Computed values

1. Mn₃RhPt₄ [Cmmm, #65]: r2SCAN average Bader volume of Mn 10.1 Å³, average Bader volume of Rh 14.7 Å³, average Bader volume of Pt 18.0 Å³
2. Pa3Rh3Sb4 [I-43d], Rh vacancy, in the growth that favours it most: r²SCAN with HSE06 band edges (remark: further charges may be stable) energy of formation for net charge +1 with the electron chemical potential at the VBM -0.18 eV, energy of formation for net charge 0 with the electron chemical potential at the VBM 0.38 eV, energy of formation for net charge -1 with the electron chemical potential at the VBM 0.99 eV, energy of formation for net charge -3 with the electron chemical potential at the VBM 3.56 eV
3. Rb₂SrZn₂Se₄ [C2/m, #12]: r2SCAN D_calc 4.370 g/cm3, average nearest-neighbor distance 2.744 Å, length of lattice vector a 16.35 Å, unit cell dimension b 4.235 Å, lattice constant c 8.281 Å, β (conventional cell) 110.8 degrees
4. BiCo3O8 [P41]: r²SCAN+U elastic shear modulus 62 GPa, Young's modulus E 156 GPa
5. NiPO₄ [C2, #5]: r²SCAN+U Ni 3d partial density of states at the Fermi level per eV per Ni atom 0.13, P 3p partial density of states at the Fermi level per eV per P atom 0.004, O 2p partial density of states at the Fermi level per eV per O atom 0.12
6. LaMgPt₂P₂ [P3̄m1, #164]: r2SCAN La 5d partial density of states at the Fermi level per eV per La atom 0.17, La 4f partial density of states at the Fermi level per eV per La atom 0.042, Pt 5d partial density of states at the Fermi level per eV per Pt atom 0.18, P 3p partial density of states at the Fermi level per eV per P atom 0.22
7. glassy In₂O₃–Al₂O₃–SiO₂–SnO₂ (60.7 mol% In₂O₃, 17.9 mol% Al₂O₃, 10.7 mol% SiO₂, 10.7 mol% SnO₂): r²SCAN+rVV10 (remark: a learned potential made the glass; this method failed its lab check; its conductivities tend to be low) Allen-Feldman thermal conductivity at 300 K 0.751 W/(m·K), thermal diffusivity D at T = 300 K 0.308 mm²/s
8. Co₇H [R3̄m, #166]: r2SCAN E_form 0.03 eV atom⁻¹